Computed values

compound & space group & theory & remark & result \\
\hline
BiAsSe₄ & I4₁/a & SevenNet-l3i5 (machine-learned potential) & - & cell volume (Z = 4) 641.6 Å³ \\
calcium palladium ruthenium silicide CaPdRuSi₂ & F222 & r2SCAN meta-GGA & - & cell volume 337.9 Å³; number of formula units Z 4 \\
SrTl2 & P63/mmc & r2SCAN meta-GGA & - & cell volume (6 atoms) 188.9 Å³ \\
SrPdIn₄ intermetallic & Cmcm & PET-OMat-S (machine-learned potential) & - & cell volume (Z = 4) 611.3 Å³; volume per atom 25.47 Å³ \\
Zn₅STe₄ & I4/mmm & GGA-PBE & doubtful & cell volume 486.4 Å³; number of atoms in the cell 20; volume per atom 24.32 Å³ \\
KSnO(AsO4) & Pna21 & r2SCAN meta-GGA & - & cell volume 995.2 Å³; number of formula units Z 8 \\
Cr₃Pt intermetallic & P6₃/mmc & SevenNet-l3i5 (machine-learned potential) & - & cell volume (8 atoms) 102.7 Å³; volume per atom 12.84 Å³ \\
Ho2O2Te & I4/mmm & HSE06+D3 & - & cell volume 179.3 Å³; number of formula units Z 2 \\
Bi₄Sb₄S₆Te₃Se₃ & Pm & PBE+D3(BJ) & - & cell volume 544.7 Å³; number of atoms in the cell 20 \\
GaAl3P2Bi2 & R3m & r2SCAN meta-GGA & - & cell volume (hexagonal axes) 622.3 Å³; number of formula units Z 3 \\
Ti2Al3 & Fmmm & GGA-PBEsol & - & cell volume 317.0 Å³; number of formula units Z 4 \\
luzonite AlGa3As4 & P-43m & GGA-PBE & - & cell volume 191.0 Å³; number of formula units Z 1; volume per atom 23.87 Å³ \\